DFT results

Q: What does r²SCAN give for Y$_4$Ga$_{12}$Ge (Im$\bar{3}$m)?
A: The volume of the conventional unit cell (Z = 2) is 660.6 Å³.

Q: What does r²SCAN give for TaAlRu (Pmma)?
A: The conventional cell volume (24 atoms) is 370.9 Å³.

Q: What does PET-OMat-S (machine-learned potential) give for layered hexagonal aluminium nitride?
A: The unit cell volume (Z = 2) is 39.69 Å³.

Q: What does rev-vdW-DF2 give for WMo$_3$S$_8$ (P$\bar{6}$m2)?
A: The unit cell volume is 214.5 Å³, the number of formula units Z is 1 and the volume per atom is 17.88 Å³.

Q: What does GGA-PBE give for ordered Ta$_{0.5}$Nb$_{0.5}$ (Pm$\bar{3}$m)?
A: The volume of the conventional unit cell is 36.35 Å³, the number of atoms in the cell is 2 and the volume per atom is 18.17 Å³.

Q: What does r²SCAN give for ordered Ba$_{0.5}$Sr$_{0.5}$Ga$_2$ (P6/mmm)?
A: The unit cell volume is 163.4 Å³ and the number of atoms in the cell is 6.

Task: estimate the r2SCAN+D3(BJ)-ATM result for CsInBiH (P3m1).
Answer: unit cell volume 132.0 Å³ and number of atoms in the cell 4

Q: What does LAK give for beryllium telluride (BeTe) (F$\bar{4}$3m)?
A: The cell volume (8 atoms) is 187.0 Å³.

Task: estimate the r²SCAN result for Ta$_3$Pd$_2$ (I4/mmm).
Answer: cell volume V (Z = 2) 167.0 Å³

Task: estimate the optB88-vdW result for Ga$_5$N$_2$P$_2$Sb (R3m).
Answer: conventional cell volume (hexagonal axes) 568.8 Å³ and number of formula units Z 3

Q: What does r2SCAN0 give for Ca$_3$La$_3$(BO$_3$)$_5$ (P6$_3$mc)?
A: The volume of the unit cell is 605.3 Å³ and the number of formula units Z is 2.

Q: What does PET-OMat-S (machine-learned potential) give for NbMnRuIr (F$\bar{4}$3m)?
A: The unit cell volume (Z = 4) is 244.3 Å³.

Task: estimate the GGA-PBEsol result for nickel sulphide (NiS) (P4$_2$/mmc).
Answer: volume of the conventional unit cell (Z = 2) 61.08 Å³

Q: What does r2SCAN+rVV10 give for KTl$_3$In$_2$Br$_6$ (C2/m)?
A: The volume of the unit cell (24 atoms) is 853.0 Å³.

Task: estimate the HSE result for Nb$_2$PtAu (P4/mmm).
Answer: unit cell volume (4 atoms) 66.20 Å³ and volume per atom 16.55 Å³

Q: What does HSE give for LuGa$_4$AlP$_6$ (P3m1)?
A: The cell volume V is 261.2 Å³ and the number of formula units Z is 1.

Q: What does HSEsol give for TaVNbRu (P4mm)?
A: The cell volume V is 60.89 Å³, the number of formula units Z is 1 and the volume per atom is 15.22 Å³.

Q: What does BEEF-vdW give for KCu2SbSe4 (I-42m)?
A: The cell volume V is 447.5 Å³ and the number of formula units Z is 2.

Q: What does r2SCAN+rVV10 give for Na$_2$CrTe$_2$ (C2/m)?
A: The volume of the conventional unit cell (20 atoms) is 569.6 Å³ and the volume per atom is 28.48 Å³.

Task: estimate the r²SCAN result for SmAgBi$_2$ (P4/nmm).
Answer: cell volume V (Z = 2) 215.7 Å³ and volume per atom 26.96 Å³

Q: What does r²SCAN give for AgMgGaTe$_3$ (C222$_1$)?
A: The volume of the conventional unit cell is 760.1 Å³ and the number of atoms in the cell is 24.

Task: estimate the r²SCAN result for Sr$_4$Co$_3$IrO$_{12}$ (Im$\bar{3}$m).
Answer: volume of the unit cell (40 atoms) 464.0 Å³ and volume per atom 11.60 Å³

Task: estimate the GGA-PBEsol result for SnGeSe$_4$ (I$\bar{4}$).
Answer: unit-cell volume 343.3 Å³ and number of formula units Z 2

Task: estimate the rMS-RPBEl result for TiHg (P4/nmm).
Answer: unit cell volume 76.21 Å³, number of atoms in the cell 4 and volume per atom 19.05 Å³